Calculated properties

With r2SCAN+DMFT at 600 K with a fixed double counting, paramagnetic, we obtain for hexagonal Mn₃Ti₃GeSi₂ (space group No. 189) (double counting: fixed, bands: r2scan, kelvin: 600) a paramagnet's gap by DMFT of 0.0 eV.